| compound | symmetry | functional | remark | result |
|---|---|---|---|---|
| Sr3Al2ZrO8 | P-3m1, no. 164 | r²SCAN | has imaginary modes | most imaginary phonon frequency -115 cm-1; phonon cut-off frequency ν_max 994 cm-1; highest zone-centre LO frequency 993 cm-1 |
| AgAsO3 | C2/m, no. 12 | r²SCAN | has imaginary modes | most imaginary phonon frequency -19 cm-1; phonon cut-off frequency ν_max 755 cm-1 |
| Sr2ScMoO6 | C2/m, no. 12 | r2SCAN+U | has imaginary modes | most imaginary phonon frequency -22 cm-1; phonon cut-off frequency ν_max 819 cm-1 |
| Na5Al3F14 | P4/mnc | r²SCAN | has imaginary modes | most imaginary phonon frequency -31 cm-1; phonon cut-off frequency ν_max 731 cm-1; highest zone-centre LO frequency 731 cm-1 |
| K2BiNpO6 | Fm-3m, no. 225 | r²SCAN | has imaginary modes | most imaginary phonon frequency -109 cm-1; phonon cut-off frequency ν_max 728 cm-1 |
| Y-114 | Cmc21, no. 36 | r2SCAN+U | has imaginary modes | most imaginary phonon frequency -52 cm-1; phonon cut-off frequency ν_max 658 cm-1 |
| hexagonal Ni2In | P63/mmc | r²SCAN | has imaginary modes | most imaginary phonon frequency -72 cm-1; phonon cut-off frequency ν_max 269 cm-1 |
| La2IrO5 | I4/m | r²SCAN | has imaginary modes | most imaginary phonon frequency -15 cm-1 |